- Ga2Cu2ZrY in P-6m2: r2SCAN meta-GGA interband ε2 (3 eV) 11, interband ε2 (5 eV) 9.9
- NpSeO5 in P21/m, freestanding sheet, 2 layers: rVV10 (remark: doubtful: the run may have ended in a false, metastable or unconverged electronic or spin state) cleavage energy 0.6 J/m²
- Mn16Li7O32 in P1: r2SCAN+U bulk modulus 125 GPa
- Mg2InB2 in P63/mmc, spin-orbit: if heavy: phonons alone in r2SCAN, at 300 K phonon-limited resistivity at 300 K in r2SCAN, with any correction for spin-orbit coupling 11.92 μΩ cm, mean free path of electrons at 300 K in r2SCAN, with any correction for spin-orbit coupling 13.9 nm
- In3AgSe5 in P1: r2SCAN + SOC (remark: The undoped crystal's own electrons and holes change the coefficient by 10 μV/K or more up to 10¹⁸ per cm³ at 900 K, and the second set's often at heavier doping and lower temperature too. Those values hang on the gap, and on giving electrons and holes the same relaxation time. r2SCAN usually makes a gap too narrow. HSE06 gives these bands a gap of 1.28 eV) undoped conductivity over relaxation time (600 K) 0.00093 ×10¹⁸ per Ω m s, undoped conductivity over relaxation time (900 K) 0.030 ×10¹⁸ per Ω m s
- NaAlH2 in Pm: r2SCAN shifted to the HSE06 gap onset of direct absorption at 10 per μm 1.98 eV, efficiency of an ideal solar cell 0.5 μm thick by direct absorption 15.6 %
- NaFeAs2O7 in C2: r2SCAN+U energy above hull 0.0 meV/atom, density 4.19 g/cm³
- Re2W3B4C3 in P3m1: r2SCAN meta-GGA formation energy -0.3 eV per atom
- Ba2IClF2 in P4mm: r2SCAN+rVV10 electron mass (in the ab plane) 0.41 m_e, electron mass (along c) 1.1 m_e
- Au6MgSc5 in Immm: r2SCAN meta-GGA field gradient Vzz (Mg) -0.29 ×10²¹ V/m², field gradient's asymmetry (Mg) 0.42, quadrupole coupling size (Mg) 1.41 MHz, highest NQR line (Mg) 0.411 MHz
- NH4SmHP3O10 in P-1: r2SCAN+rVV10 electron mass within layers 0.56 m_e, electron density of states mass 0.53 m_e, effective density of conduction states at 300 K 9.8e+18 per cm³, distance to the next conduction band 0.68 eV, hole mass 6.3 m_e, hole mass within layers 6.8 m_e
- Cu6IO8Br in Fm-3m: r2SCAN meta-GGA field gradient Vzz (O) -0.99 ×10²¹ V/m², field gradient's asymmetry (O) 0.67, quadrupole coupling size (O) 0.614 MHz, highest NQR line (O) 0.171 MHz
- TaAs (103) on CdF2 (111): r2SCAN+rVV10 (remark: this method failed a lab check: work of separation) work of separation 0.955 J/m²
- Ti2HfCeO8 in I-4: r2SCAN shifted to the HSE06 gap refractive index at long wavelengths 2.28, electronic permittivity 5.19, refractive index at 589 nm 2.37, birefringence at long wavelengths 0.101, birefringence at 589 nm 0.110, Abbe number 18
- VSnRbCl6 in P312: r2SCAN + SOC spin magnetisation 0.08 T
- Na2HgMnI6 in R3: r2SCAN+U+rVV10 mean Bader charge (Na) 0.86 e, mean Bader charge (Hg) 0.54 e, mean Bader charge (Mn) 1.22 e, mean Bader charge (I) -0.58 e
- amorphous La2Si2O7, Gd on La's site, mean over sites: r2SCAN meta-GGA (remark: the same calculation in HSE06 failed its lab check; a learned potential made the glass) transition level above valence band (+1/0) 0.27 eV, transition level above valence band (0/-1) 4.32 eV
- BaAuSnTe3 in P21/m: r2SCAN+rVV10 states at Fermi level with spin-orbit coupling 0.36 per eV per atom
- V2ZnK2O7 in P42/mnm, temperature: 300: Boltzmann equation in PET-MAD, on a structure that the potential relaxed and DFT didn't mean width of the phonons, as a share of their frequency, at 300 K by the Boltzmann equation in a learned potential 11.82 %
- CuBa2Tl2O6 in Cmce: r2SCAN meta-GGA magnetic moment 0.0 μB per atom
- GaAgSe2 in R-3m: PET-OMat-S (machine-learned potential) elastic constant C11 64.17 GPa, elastic constant C12 26.25 GPa, elastic constant C13 28.47 GPa, elastic constant C33 183.3 GPa, elastic constant C44 1.67 GPa
- GaRuCa2 in R3m: r2SCAN+rVV10 nearest neighbours (Ru–Ga) 2.43 Å, nearest neighbours (Ca–Ru) 3.08 Å, nearest neighbours (Ca–Ga) 3.09 Å
- FeCrTa2 in P4/mmm: BEEF-vdW (remark: without LO-TO splitting) highest zone-center phonon 294 cm⁻¹
- WTi2Si2 in P4/mbm: r2SCAN meta-GGA bulk modulus 192 GPa